DFT results

We ran GGA-PBEsol on Sc2InN3 [Immm, orthorhombic] (biaxial ε∥ = +1.6%, (010) plane) and found that its average volume per atom is 11.9 Å³/atom.